compound & space group & theory & remark & energy of mixing from Sn5CdSe6 and Sn5CdTe6 in the C2/m structure [meV/atom] \\
\hline
Sn5CdTe3Se3 & P1 & PET-MAD-S 1.6 (machine-learned potential) & doubtful: the cell and its end members may not have kept one structure & 3.285 \\